Simulation summary

CdMnTe2 (space group P4/mmm) / SevenNet-l3i5 (machine-learned potential) (remark: not the ground state) / unit cell volume 107.7 Å³ / number of atoms in the cell 4
PtPdSi4 (space group R-3m) / PBE / unit-cell volume (hexagonal axes) 282.6 Å³ / number of formula units Z 3
PZT 50/50 (space group Pmm2, orthorhombic) / PBEsol / cell volume V 135.8 Å³ / number of atoms in the cell 10
Hg2TiSe4 (space group I-4, tetragonal) / PET-OMAD-S (machine-learned potential) / conventional cell volume (14 atoms) 371.9 Å³ / volume per atom 26.57 Å³
Ta6PtAg (space group Pm-3) / optB88-vdW / unit cell volume (8 atoms) 141.4 Å³ / volume per atom 17.68 Å³
ZrCoGa5 (space group P4/mmm, tetragonal) / PET-OMat-S (machine-learned potential) / unit cell volume (Z = 1) 114.6 Å³
ZnAl2S4 (space group I-4) / PBE+D3 / volume of the conventional unit cell (Z = 2) 287.1 Å³ / volume per atom 20.50 Å³
ScFeB2O6 (space group R-3, rhombohedral) / r²SCAN (remark: not the ground state) / unit cell volume (hexagonal axes, 30 atoms) 285.2 Å³
titanium monoxide (space group Fm-3m, cubic) / PBEsol / unit cell volume (Z = 4) 75.36 Å³
Tl2SnSe3 (space group P-1) / PET-OMAD-S (machine-learned potential) / unit cell volume 351.5 Å³ / number of formula units Z 2 / volume per atom 29.30 Å³
rubidium hexafluorozirconate (space group P-3m1, trigonal) / r²SCAN / unit cell volume (9 atoms) 155.1 Å³
Fe2GaP (space group P21, monoclinic) / PBEsol / cell volume (Z = 2) 91.69 Å³
rock-salt magnesium telluride / PET-OMat-S+D3(BJ) (machine-learned potential) / unit cell volume 203.3 Å³ / number of atoms in the cell 8
Pd12Al3Sb (space group P4/mmm, tetragonal) / r²SCAN / cell volume V 239.0 Å³ / number of atoms in the cell 16
Cs3BP2 (space group C2/c, monoclinic) / HSEsol / unit cell volume (Z = 4) 852.5 Å³
B11 ZrAg (space group P4/nmm, tetragonal) / r²SCAN / unit cell volume (4 atoms) 80.05 Å³